We ran r2SCAN on LuSnSbO6 (Pna2_1, No. 33) and found that its cell volume V (Z = 4) is 434.5 Å³.
When SnMo3Se2Te6 (P3m1, No. 156) is calculated with r²SCAN+rVV10, the unit cell volume is 309.0 Å³, the number of atoms in the cell is 12 and the volume per atom is 25.75 Å³.
We ran r2SCAN on CaPd2As2 (I4/mmm) and found that its unit-cell volume (10 atoms) is 189.6 Å³ and its volume per atom is 18.96 Å³.
We ran r2SCAN on Co5Ni3 (Pn-3m) and found that its volume of the unit cell (16 atoms) is 173.8 Å³.
When La2ScFeO6 (P-6m2, No. 187) is calculated with HSE06, the conventional cell volume is 179.7 Å³ and the number of formula units Z is 1.
We ran r2SCAN on WMnSb (F-43m, No. 216) and found that its cell volume is 202.3 Å³ and its number of atoms in the cell is 12.
When Ti5FeSb6 (P-3m1, No. 164) is calculated with r2SCAN, the cell volume is 258.5 Å³, the number of atoms in the cell is 12 and the volume per atom is 21.54 Å³.
We ran HSE06 on HfZrCo2Cd (C2) and found that its unit cell volume is 165.0 Å³ and its number of formula units Z is 2.